| Compound | Space group | Case | Theory | Minimum static SCPH frequency in the supercell at 300 K with a machine-learned potential corrected to r2SCAN [cm^-1] | Static ω of the softest cell-doubling phonon (T = 300 K, SCPH, r²SCAN-corrected ML potential) [cm^-1] | Lowest static optical phonon frequency at Γ (SCPH, r²SCAN-corrected potential, 300 K) [cm^-1] | Static frequency of the lowest zone-center optical phonon, if polar, at 300 K (SCPH, r2SCAN-corrected potential) [cm^-1] | Anharmonicity measure σ at 300 K from SCPH with an r2SCAN-corrected potential | V(300 K) from SCPH with an ML potential corrected to r²SCAN [Å³ per atom] |
|---|---|---|---|---|---|---|---|---|---|
| BiSn4PTe4 | Cm, #8 | temperature: 300 | self-consistent phonons (a learned potential corrected by r2SCAN, on DFT's structure as the potential relaxed it when warm) | 20 | 20 | 33 | 33 | 0.34 | 31.55 |